First-principles data

Task: estimate the r2SCAN result for trigonal In2Cd2Mg4Te in P-3m1, no. 164.
Answer: volume of the conventional unit cell 224.5 Å³ and number of atoms in the cell 9

Q: What does PBEsol give for Ba2CaAs2 in Cmc21?
A: The volume of the conventional unit cell (Z = 4) is 693.9 Å³.

Task: estimate the RPBE result for Ti5CN4 in R-3m.
Answer: volume of the conventional unit cell (hexagonal axes) 297.9 Å³, number of atoms in the cell 30 and volume per atom 9.931 Å³

Task: estimate the r2SCAN+rVV10 result for laurionite-type strontium hydroxide iodide.
Answer: volume of the conventional unit cell 346.9 Å³, number of atoms in the cell 16 and volume per atom 21.68 Å³